At the PET-OMAD-S (machine-learned potential) level, Ti2Se in P63/mmc shows a lowest zone-center optical phonon frequency (negative if imaginary) of 90.94 1/cm. At the HSE06 level, KRb3Sr4Bi4 in I4mm (+2.4% biaxial strain in the (001) plane) shows a lowest zone-center optical phonon frequency (negative if imaginary) of 15.86 1/cm. At the r²SCAN level, Li2GeTe3 in Imm2 shows a lowest zone-center optical phonon frequency (negative if imaginary) of 26.28 1/cm. At the PET-OMAD-S (machine-learned potential) level, PtSe in R3m shows a lowest zone-center optical phonon frequency (negative if imaginary) of 76.70 1/cm. According to r²SCAN, Ni2CuAl in P4/mmm has a lowest zone-center optical phonon frequency (negative if imaginary) of 184.7 1/cm. According to PBEsol, W3TiC2Si2 in P3m1 has a lowest zone-center optical phonon frequency (negative if imaginary) of 77.45 1/cm, a phonon-limited in-plane resistivity ρab at 300 K of 50.17 μΩ·cm, an e-ph resistivity at 300 K (I ∥ c) of 81.35 μΩ·cm, an electron-phonon coupling constant λ of 1.162 and an electronic mean free path at T = 300 K of 2.423 nm. At the PBEsol level, Be2Mg2Se3Te in R3m (-2% uniaxial strain along [1-100]) shows a lowest zone-center optical phonon frequency (negative if imaginary) of 18.75 1/cm. According to PET-OMAD-S (machine-learned potential), AlGa2P2Sb in Cm has a lowest zone-center optical phonon frequency (negative if imaginary) of 73.80 1/cm. According to BEEF-vdW, ScCo3B in Pm-3m has a lowest zone-center optical phonon frequency (negative if imaginary) of 121.6 1/cm. According to HSE06, TaSi2 in Cmcm has a lowest zone-center optical phonon frequency (negative if imaginary) of 71.86 1/cm. According to EAM (force field), TaNi5 in Cmmm has a lowest zone-center optical phonon frequency (negative if imaginary) of 138.6 1/cm. At the HSE06 level, B2 CoFe (-2.4% biaxial strain in the (110) plane) shows a lowest zone-center optical phonon frequency (negative if imaginary) of 273.4 1/cm.